DFT results

- La4AlSbSe2 (P2/m): DFT-PBEsol mean distance between the aluminum site and the 6 closest atoms 3.151 Å